{"formula": "CoCu₃Ni₃", "sg": "Imm2, No. 44", "xc": "PBEsol", "remark": "another spin order may be lower", "magnetic moment per formula unit [μB]": 2.67}
{"formula": "BaBr₂O₆", "sg": "Pa-3, No. 205", "xc": "r²SCAN+rVV10", "total magnetic moment [μB/formula unit]": 0.00}
{"formula": "orthorhombic FeO₃Y", "sg": "Pnma, No. 62", "xc": "vdW-DF-cx", "remark": "in its own antiferromagnetic order", "total magnetic moment [μB/formula unit]": 0.00}
{"formula": "AlCaLaN₄Si", "sg": "Pca2₁, No. 29", "xc": "HSE06", "magnetic moment [μB/formula unit]": 0.00}
{"formula": "AgCl₃Cs", "sg": "Pm-3m, No. 221", "xc": "r²SCAN+rVV10", "magnetic moment per formula unit [μB]": 0.00}
{"formula": "MgMn₅O₂₄P₆Ti", "sg": "P1, No. 1", "xc": "r²SCAN+U", "remark": "the magnetic order is undecided", "magnetic moment [μB per formula unit]": 13.00}
{"formula": "BaI₇Na₅", "sg": "Cmcm, No. 63", "xc": "r²SCAN+rVV10", "total magnetic moment per formula unit [μB]": 0.00}
{"formula": "PtFe", "sg": "I41/amd", "xc": "r2SCAN", "magnetic moment [μB per formula unit]": 3.53}
{"formula": "K₂PbSnTe₄", "sg": "I-42m, No. 121", "xc": "r2SCAN", "total spin moment per formula unit [μB]": 0.00}
{"formula": "BiTi2PS2", "sg": "R-3m", "xc": "r2SCAN", "magnetic moment [μB/formula unit]": 0.00}
{"formula": "MgCr4O8", "sg": "R-3m", "xc": "r²SCAN+U", "magnetic moment [μB per formula unit]": 2.1}
{"formula": "OsSc", "sg": "Pm-3m, No. 221", "xc": "r2SCAN", "magnetic moment [μB per formula unit]": 0.00}
{"formula": "O₁₆Si₇Tc", "sg": "P1, No. 1", "xc": "r2SCAN", "remark": "the magnetic order is undecided", "net magnetic moment [μB per formula unit]": 1.00}
{"formula": "InNbO₃", "sg": "R-3, No. 148", "xc": "r²SCAN+rVV10", "total spin moment per formula unit [μB]": 0.00}
{"formula": "Rh₂Si₂Tb", "sg": "I4/mmm, No. 139", "xc": "r2SCAN", "remark": "4f moments left out", "magnetic moment [μB/formula unit]": 0.00}
{"formula": "Cs₂I₆Re", "sg": "Fm-3m, No. 225", "xc": "r2SCAN", "total magnetic moment [μB/formula unit]": 0.00}
{"formula": "PdSiS3", "sg": "C2/m", "xc": "rev-vdW-DF2", "total spin moment [μB/formula unit]": 0.00}
{"formula": "Co₆Ir", "sg": "R-3, No. 148", "xc": "PBEsol", "total magnetic moment [μB per formula unit]": 9.42}
{"formula": "Ba₈Nb₇O₂₄", "sg": "P3m1, No. 156", "xc": "r2SCAN", "remark": "the magnetic order is undecided", "magnetic moment per formula unit [μB]": 0.37}
{"formula": "Hg3ZrF6", "sg": "R-3", "xc": "rev-vdW-DF2", "net moment per formula unit [μB]": 0.00}
{"formula": "Fe₄MoV₅", "sg": "P4/mmm, No. 123", "xc": "r2SCAN", "remark": "doubtful", "magnetic moment [μB/formula unit]": 3.00}
{"formula": "WVTe4", "sg": "P-6m2", "xc": "PBEsol+SOC", "remark": "another spin order may be lower", "magnetic moment per formula unit [μB]": 0.90}
{"formula": "HLaO₂", "sg": "P2₁/m, No. 11", "xc": "r2SCAN", "net magnetic moment [μB/formula unit]": 0.00}
{"formula": "AlGaS₂Se", "sg": "Cmc2₁, No. 36", "xc": "HSE06+D3", "magnetic moment [μB/formula unit]": 0.00}